First-principles data

Task: estimate the r2SCAN result for Fe₃CoMnNi (No. 99) (remark: another spin order may be lower).
Answer: net magnetic moment 14.01 μB per formula unit

Task: estimate the MS-PBEl result for RuCo (No. 51) (remark: other calculations of this phase find no net moment).
Answer: total magnetic moment 1.03 μB per formula unit

Task: estimate the r²SCAN+U result for RbCrW2O8 (P-3m1).
Answer: magnetic moment 0.00 μB per formula unit

Q: What does LDA give for Cr₄MnFeB₄ (No. 83) (remark: another spin order may be lower)?
A: The total magnetic moment per formula unit is 2.17 μB.

Task: estimate the PBEsol result for CaTc₂P₂ (No. 139).
Answer: total spin moment 0.00 μB per formula unit

Q: What does r2SCAN give for TiNi₆Ge (No. 225)?
A: The net moment is 0.00 μB per formula unit.

Q: What does r2SCAN give for BaMnIrO₆ (No. 163)?
A: The total spin moment is 0.00 μB per formula unit.

Task: estimate the r²SCAN+U result for Sr₂Ti₆O₁₃ (No. 12).
Answer: total magnetic moment 0.00 μB/formula unit

Q: What does r²SCAN+rVV10 give for Li3TlF6 (R3)?
A: The net moment is 0.00 μB/formula unit.

Task: estimate the BLYP result for bixbyite Gd₂O₃.
Answer: total magnetic moment per formula unit 0.00 μB

Q: What does r2SCAN give for LiPO3 (I-42d)?
A: The magnetic moment per formula unit is 0.00 μB.

Q: What does r2SCAN give for ScWN₃ (No. 87)?
A: The total spin moment is 0.00 μB/formula unit.

Task: estimate the r2SCAN result for VPd2 (Immm).
Answer: total spin moment 0.00 μB/formula unit

Q: What does r²SCAN+rVV10 give for CuF (F-43m)?
A: The total magnetic moment per formula unit is 0.1 μB.

Q: What does r2SCAN give for Li₂MnOSe (No. 139)?
A: The total magnetic moment per formula unit is 0.00 μB.

Task: estimate the r2SCAN result for Mo₃Cr₃B₄ (No. 38).
Answer: net moment 0.00 μB/formula unit